## Ag2CuF6 [P21/c]
r2SCAN+U results
avg. Bader charge (Ag): 1.28 e
avg. Bader charge (Cu): 1.43 e
avg. Bader charge (F): -0.66 e

## Zr5NbN6 [C2/m]
r²SCAN results
avg. Bader charge (Zr): 2.02 e
avg. Bader charge (Nb): 1.58 e
avg. Bader charge (N): -1.95 e

## AuRhTe2 [R-3m]
r2SCAN+rVV10 results
avg. Bader charge (Au): -0.18 e
avg. Bader charge (Rh): -0.12 e
avg. Bader charge (Te): 0.15 e

## Cs₃MnZr₇Cl₂₀ [R3̄c]
r2SCAN+rVV10 results
avg. Bader charge (Cs): 0.89 e
avg. Bader charge (Mn): -2.02 e
avg. Bader charge (Zr): 1.93 e
avg. Bader charge (Cl): -0.71 e

## LiTl₂MnF₆ [I4/mmm]
r2SCAN+U results
avg. Bader charge (Li): 0.93 e
avg. Bader charge (Tl): 0.89 e
avg. Bader charge (Mn): 2.03 e
avg. Bader charge (F): -0.79 e

## CaY5 [P-62m]
r²SCAN results
avg. Bader charge (Ca): 1.09 e
avg. Bader charge (Y): -0.19 e

## Tl₃NiCl₆ [P2₁/c]
r2SCAN+U+rVV10 results
avg. Bader charge (Tl): 0.87 e
avg. Bader charge (Ni): 1.15 e
avg. Bader charge (Cl): -0.63 e

## Ta₄MoOSe₉ [R3m]
r2SCAN+rVV10 results
avg. Bader charge (Ta): 1.70 e
avg. Bader charge (Mo): 1.08 e
avg. Bader charge (O): -1.27 e
avg. Bader charge (Se): -0.74 e

## LaYMn₂Si₄ [Pm]
r²SCAN results
avg. Bader charge (La): 1.38 e
avg. Bader charge (Y): 1.65 e
avg. Bader charge (Mn): 0.27 e
avg. Bader charge (Si): -0.89 e

## CsTl2NpI8 [P-1]
r2SCAN+U results
avg. Bader charge (Cs): 0.86 e
avg. Bader charge (Tl): 0.65 e
avg. Bader charge (Np): 1.94 e
avg. Bader charge (I): -0.51 e

## Nb₁₂RuIn₃ [Pmmm]
r²SCAN results
avg. Bader charge (Nb): 0.34 e
avg. Bader charge (Ru): -1.63 e
avg. Bader charge (In): -0.83 e

## C₁₀H₁₂Cl₂N₂ [P2₁/c]
r2SCAN+rVV10 results
avg. Bader charge (C): 0.05 e
avg. Bader charge (H): 0.29 e
avg. Bader charge (N): -1.20 e
avg. Bader charge (Cl): -0.75 e

## Ca3Pd4Ge4 [Immm]
r²SCAN results
avg. Bader charge (Ca): 1.45 e
avg. Bader charge (Pd): -0.78 e
avg. Bader charge (Ge): -0.30 e

## α-mercury(I) molybdate
r2SCAN+rVV10 results
avg. Bader charge (Hg): 0.65 e
avg. Bader charge (Mo): 2.79 e
avg. Bader charge (O): -1.02 e

## TiFe₄Ni₁₅ [P4/mmm]
r²SCAN results
avg. Bader charge (Ti): 1.45 e
avg. Bader charge (Fe): 0.53 e
avg. Bader charge (Ni): -0.24 e

## LaMg₅Rh₆ [Cmmm]
r²SCAN results
avg. Bader charge (La): 1.10 e
avg. Bader charge (Mg): 1.58 e
avg. Bader charge (Rh): -1.50 e